Formula; Symmetry; Functional; Result; observed
Mg5RhAu6; Immm; r2SCAN meta-GGA; "shear modulus 25.1 GPa; Young's modulus 69.9 GPa; Poisson coefficient 0.39; ρ 11.5 g cm⁻³; bulk modulus 107 GPa; elastic anisotropy index Aᵁ 12"; -
Rh2Pt2Cu; C2/m; r2SCAN meta-GGA; "shear modulus 96.0 GPa; Young's modulus 256 GPa; Poisson coefficient 0.33; ρ 15.7 g cm⁻³; bulk modulus 253 GPa; elastic anisotropy index Aᵁ 0.39"; -
Hf4ZnC3Bi; P21/m; r2SCAN meta-GGA; "shear modulus 97 GPa; Young's modulus 237 GPa"; -
AgNb2Se4; Cm; r2SCAN meta-GGA; "shear modulus 19 GPa; Young's modulus 50 GPa"; -
SrPdV2O8; P-3m1; r2SCAN meta-GGA; "shear modulus 19.5 GPa; Young's modulus 54.2 GPa; Poisson coefficient 0.39; ρ 3.98 g cm⁻³; bulk modulus 80.3 GPa; elastic anisotropy index Aᵁ 6.7"; -
SiO2; C2221; r2SCAN meta-GGA; "shear modulus 27.8 GPa; Young's modulus 57.4 GPa; Poisson coefficient 0.03; ρ 2.24 g cm⁻³; bulk modulus 18.6 GPa; elastic anisotropy index Aᵁ 1.2"; "density 2.26 g/cm³ (α-tridymite); SiO2 (amorphous): Young's modulus 70 GPa (bulk), Poisson's ratio 0.17 (glass), bulk modulus 36.5 GPa (isothermal); SiO2 (amorphous, fused silica): shear modulus 31.2 GPa (listed as c44 of the isotropic solid)"
La13Gd3O24; P1; r2SCAN meta-GGA; "shear modulus 44.6 GPa; Young's modulus 119 GPa; Poisson coefficient 0.34; ρ 6.18 g cm⁻³; bulk modulus 123 GPa; elastic anisotropy index Aᵁ 0.18"; -
Sc6AgAl5; Cmmm; r2SCAN meta-GGA; "shear modulus 39.1 GPa; Young's modulus 101 GPa; Poisson coefficient 0.30; ρ 3.64 g cm⁻³; bulk modulus 82.7 GPa; elastic anisotropy index Aᵁ 7.3"; -
Ba2MoO5; Pna21; r2SCAN meta-GGA; "shear modulus 38.2 GPa; Young's modulus 96.4 GPa; Poisson coefficient 0.26; ρ 6.04 g cm⁻³; bulk modulus 62.8 GPa; elastic anisotropy index Aᵁ 0.50"; -
TiNb2Pd; P4mm; r2SCAN meta-GGA; "shear modulus 52.3 GPa; Young's modulus 142 GPa; Poisson coefficient 0.36; ρ 8.37 g cm⁻³; bulk modulus 168 GPa; elastic anisotropy index Aᵁ 0.15"; -
KIn4; I4/mmm; r2SCAN meta-GGA; "shear modulus 14.5 GPa; Young's modulus 37.8 GPa; Poisson coefficient 0.30; ρ 5.53 g cm⁻³; bulk modulus 31.8 GPa; elastic anisotropy index Aᵁ 0.33"; -
Hf3TaFe4; P4/mmm; r2SCAN meta-GGA; "shear modulus 80.7 GPa; Young's modulus 209 GPa; Poisson coefficient 0.30; ρ 12.9 g cm⁻³; bulk modulus 171 GPa; elastic anisotropy index Aᵁ 0.39"; -
Cs2U2W2O13; P-1; r2SCAN meta-GGA; "shear modulus 17.2 GPa; Young's modulus 44.3 GPa; Poisson coefficient 0.29; ρ 6.03 g cm⁻³; bulk modulus 25.4 GPa; elastic anisotropy index Aᵁ 5.2"; -
CaRhSi; P4/nmm; r2SCAN meta-GGA; "shear modulus 52.6 GPa; Young's modulus 129 GPa; Poisson coefficient 0.22; ρ 4.85 g cm⁻³; bulk modulus 69.9 GPa; elastic anisotropy index Aᵁ 1.1"; -
Sc3Au2Al7; R-3m; r2SCAN meta-GGA; "shear modulus 65.2 GPa; Young's modulus 162 GPa; Poisson coefficient 0.24; ρ 5.60 g cm⁻³; bulk modulus 105 GPa; elastic anisotropy index Aᵁ 0.05"; -
ordered Sr0.5Ca0.5S; Fd-3m; r2SCAN meta-GGA; "shear modulus 38 GPa; Young's modulus 94 GPa"; -
ordered Ga1.5Al0.5O3; Cm; r2SCAN meta-GGA; "shear modulus 87 GPa; Young's modulus 226 GPa"; -
Au4AlP10; R3m; r2SCAN meta-GGA; "shear modulus 47.0 GPa; Young's modulus 121 GPa; Poisson coefficient 0.28; ρ 6.62 g cm⁻³; bulk modulus 93.2 GPa; elastic anisotropy index Aᵁ 0.67"; -
Zr5GaGe3; P63/mcm; r2SCAN meta-GGA; "shear modulus 81.0 GPa; Young's modulus 201 GPa; Poisson coefficient 0.24; ρ 7.22 g cm⁻³; bulk modulus 128 GPa; elastic anisotropy index Aᵁ 0.02"; -
La2ScAu2; P4/mbm; r2SCAN meta-GGA; "shear modulus 15.2 GPa; Young's modulus 42.5 GPa; Poisson coefficient 0.40; ρ 8.82 g cm⁻³; bulk modulus 68.2 GPa; elastic anisotropy index Aᵁ 1.9"; -
FePSe; P21/c; r2SCAN meta-GGA; "shear modulus 127 GPa; Young's modulus 297 GPa; Poisson coefficient 0.17; ρ 6.36 g cm⁻³; bulk modulus 149 GPa; elastic anisotropy index Aᵁ 0.31"; density 6.2 g/cm³ (arsenopyrite type, 298 K, X-ray density)
Zr2PdZn16; R3m; r2SCAN meta-GGA; "shear modulus 64.3 GPa; Young's modulus 163 GPa; Poisson coefficient 0.27; ρ 7.94 g cm⁻³; bulk modulus 116 GPa; elastic anisotropy index Aᵁ 0.03"; -
Mn2Al13; P-1; r2SCAN meta-GGA; "shear modulus 43.6 GPa; Young's modulus 112 GPa; Poisson coefficient 0.28; ρ 3.27 g cm⁻³; bulk modulus 85.5 GPa; elastic anisotropy index Aᵁ 1.3"; -
SbOF3; P212121; r2SCAN meta-GGA; "shear modulus 32.3 GPa; Young's modulus 78.7 GPa; Poisson coefficient 0.22; ρ 4.90 g cm⁻³; bulk modulus 45.9 GPa; elastic anisotropy index Aᵁ 0.62"; -
Gd3Bi5O12; I-43m; r2SCAN meta-GGA; "shear modulus 40.4 GPa; Young's modulus 101 GPa; Poisson coefficient 0.25; ρ 8.35 g cm⁻³; bulk modulus 66.4 GPa; elastic anisotropy index Aᵁ 0.15"; -
YPd5Ga2; I4/mmm; r2SCAN meta-GGA; "shear modulus 58.2 GPa; Young's modulus 154 GPa; Poisson coefficient 0.32; ρ 9.96 g cm⁻³; bulk modulus 146 GPa; elastic anisotropy index Aᵁ 0.25"; -
YSc2Au3; P4/mmm; r2SCAN meta-GGA; "shear modulus 37.8 GPa; Young's modulus 102 GPa; Poisson coefficient 0.34; ρ 10.4 g cm⁻³; bulk modulus 109 GPa; elastic anisotropy index Aᵁ 0.22"; -
Pd9Zn10; Immm; r2SCAN meta-GGA; "shear modulus 57 GPa; Young's modulus 152 GPa"; -
Ba3CuFe2O9; P-3m1; r2SCAN+U; "shear modulus 67.7 GPa; Young's modulus 175 GPa; Poisson coefficient 0.29; ρ 6.54 g cm⁻³; bulk modulus 140 GPa; elastic anisotropy index Aᵁ 1.1"; -
SrZn4Se5; P213; r2SCAN meta-GGA; "shear modulus 25 GPa; Young's modulus 63 GPa"; -
C7H8N4S; P21; r2SCAN+rVV10; "shear modulus 5.9 GPa; Young's modulus 15.1 GPa; Poisson coefficient 0.29; ρ 1.52 g cm⁻³; bulk modulus 11.4 GPa; elastic anisotropy index Aᵁ 3.3"; -
Mg13GeO12; P63/mmc; r2SCAN meta-GGA; "shear modulus 119 GPa; Young's modulus 282 GPa"; -